DFT results

With HSE06 with spin–orbit coupling, we obtain for an InxAl1−xAs (x = 0.4375)/GaAs1−xSbx (x = 0.6875) heterostructure (substrate: InP(110)) a conduction band offset ΔE_c (positive if lower in the first layer) of 0.082 eV, a valence band offset ΔE_v (positive if lower in the second layer) of -0.886 eV, a theoretical band gap E_g of the first layer of 1.497 eV and a theoretical band gap E_g of the second layer of 0.693 eV.
Calculations on a GaAs1−xSbx (x = 0.875)/GaAs1−xSbx (x = 0.125) heterostructure (substrate: GaAs0.5Sb0.5(001)) with HSE06 with spin–orbit coupling yield a conduction band offset ΔE_c (positive if lower in the first layer) of -0.565 eV, a valence band offset ΔE_v (positive if lower in the second layer) of 0.486 eV, a theoretical band gap E_g of the first layer of 0.662 eV and a theoretical band gap E_g of the second layer of 0.584 eV.
Calculations on a ZnxCd1−xSe (x = 0.1875)/InP heterostructure (substrate: InP(110)) with HSE06 with spin–orbit coupling (remark: this method failed a lab check: barrier for electrons) yield a conduction band offset ΔE_c (positive if lower in the first layer) of 0.212 eV.
Calculations on a β-(AlxGa1−x)2O3 (x = 0.375)/β-AlxIn1−xGaO3 (x = 0.75) heterostructure (substrate: β-Ga2O3(−201)) with a dielectric-dependent hybrid with spin–orbit coupling yield a conduction band offset ΔE_c (positive if lower in the first layer) of -0.0446 eV, a theoretical band gap E_g of the first layer of 5.73 eV and a theoretical band gap E_g of the second layer of 5.53 eV.